According to HSE06, Ti6Zr3CN2 (#12) has a cell volume V (24 atoms) of 365.4 Å³.

At the PET-MAD-S 1.6 (machine-learned potential) level, Na3Cs2H5 (#12) shows a cell volume V (20 atoms) of 407.3 Å³.

At the Stillinger-Weber (force field) level, Cd2Hg3SeTe4 (#8) shows a cell volume V (20 atoms) of 651.0 Å³.

At the HSE06 level, Ga2InBN4 (#160) shows a cell volume V (hexagonal axes, Z = 3) of 263.0 Å³.

At the EAM (force field) level, MoW4Ta (#11) shows a cell volume V (12 atoms) of 193.8 Å³.

At the r²SCAN+rVV10 level, PtPd2S6 (#14) shows a cell volume V (Z = 2) of 346.5 Å³.

At the r²SCAN level, Al5CuCo2 (#6) shows a cell volume V of 103.5 Å³ and a number of atoms in the cell of 8.

At the r²SCAN level, Co3MnNdB (#191) shows a cell volume V (12 atoms) of 161.0 Å³ and a volume per atom of 13.42 Å³.